Task: estimate the r2SCAN+rVV10 result for MnRhAs in P-62m.
Answer: crystal density 8.69 g/cm³, atomisation energy per atom 4.64 eV per atom and electronic DOS g(E_F) 0.52 per eV per atom